{"compound": "Hf2Be2Ga", "space_group": "No. 127", "method": "r2SCAN", "shear modulus [GPa]": 105, "Young's modulus [GPa]": 248}
{"compound": "Ti4CP2", "space_group": "Pbam", "method": "r2SCAN", "mean Bader basin volume (Ti) [Å³]": 10.2, "mean Bader basin volume (C) [Å³]": 14.7, "mean Bader basin volume (P) [Å³]": 22.4}
{"compound": "SrCoF6", "space_group": "R-3m", "system": "+0.75% uniaxial strain along [1-100]", "method": "HSE06", "remark": "doubtful: a missing or small moment may come from starting with too little spin, or none", "largest spin moment on one atom [μB]": 1.121}
{"compound": "Ba2AgSn7", "space_group": "No. 115", "method": "r2SCAN", "field gradient Vzz (Ba) [×10²¹ V/m²]": -2.53, "field gradient's asymmetry (Ba)": 0.42, "quadrupole coupling size (Ba) [MHz]": 14.4, "highest NQR line (Ba) [MHz]": 7.42, "field gradient Vzz (Ag) [×10²¹ V/m²]": 1.31, "field gradient's asymmetry (Ag)": 0.00}
{"compound": "Ca2La", "space_group": "No. 12", "method": "r2SCAN", "nearest neighbours (La–La) [Å]": 3.65, "nearest neighbours (Ca–Ca) [Å]": 3.80}
{"compound": "CuNb2Sb3", "space_group": "No. 115", "system": "under uniaxial strain of +0.75% in the [001] direction", "method": "PBEsol+DMFT", "calculated band gap [eV]": 0.00}
{"compound": "cubic CaS (100)/monoclinic La2Si2O7 (001) stack", "method": "r²SCAN+rVV10", "work of separation [J/m²]": 0.81, "shortest distance across [Å]": 2.24, "interface dipole [eV]": -0.02}
{"compound": "Ni5CdB4", "space_group": "No. 12", "method": "r2SCAN", "magnetic moment [μB/atom]": 0.00}